First-principles data

Cs2ThCl6 (P-3m1) by r2SCAN+rVV10 => phonon entropy S_ph(50 K) 91.8 J/(mol K), phonon entropy S_ph(100 K) 195.3 J/(mol K), phonon entropy S_ph(200 K) 328.5 J/(mol K), phonon entropy S_ph(298 K) 413.1 J/(mol K), phonon entropy S_ph(600 K) 567.0 J/(mol K), phonon entropy S_ph(1000 K) 680.4 J/(mol K)
Ir3RuTh2Si4 (P-4m2) by r2SCAN meta-GGA => energy above hull (E_hull) 0.0 meV per atom, cohesive energy 6.95 eV per atom, N(E_F) 0.42 per eV per atom, bare electronic specific heat coefficient γ 9.8 mJ/(mol K²), density 12.02 g/cm³, DFT+SOC formation energy -1.128 eV per atom
LiI (Fm-3m) by r2SCAN+rVV10 => phonon entropy S_ph(50 K) 15.0 J/(mol K), phonon entropy S_ph(100 K) 36.0 J/(mol K), phonon entropy S_ph(200 K) 65.2 J/(mol K), phonon entropy S_ph(298 K) 83.8 J/(mol K), phonon entropy S_ph(600 K) 118.0 J/(mol K), phonon entropy S_ph(1000 K) 143.4 J/(mol K); vs experimental value: standard entropy = 86.78 J/(mol K) (298.15 K)
AlCu4La (Cmmm) by r2SCAN meta-GGA => energy above hull (E_hull) 0.0 meV per atom, cohesive energy 4.13 eV per atom, N(E_F) 0.48 per eV per atom, bare electronic specific heat coefficient γ 6.78 mJ/(mol K²), density 7.17 g/cm³